DFT results

a dielectric-dependent hybrid with spin–orbit coupling run on Pb₀.₅Sr₀.₅ZrO₃/potassium niobate grown on PrScO₃(001) (remark: this method failed a lab check: barrier for electrons) finished: barrier height for electrons going from Pb0.5Sr0.5ZrO3 to KNbO3 = -2.16 eV
HSE06 with spin–orbit coupling run on scheelite calcium tungsten oxide, conduction-band electrons finished: Seebeck coefficient at 900 K and a carrier concentration of 1e+18 cm⁻³ = -810 uV/K, Seebeck coefficient at 900 K and a carrier concentration of 1e+19 cm⁻³ = -612 uV/K, Seebeck coefficient at 900 K and a carrier concentration of 1e+20 cm⁻³ = -414 uV/K, Seebeck coefficient at 900 K and a carrier concentration of 1e+21 cm⁻³ = -221 uV/K